We ran HSE on Nb2Ru3Sn2 (R3m) and found that its computed band gap is 0.70 eV.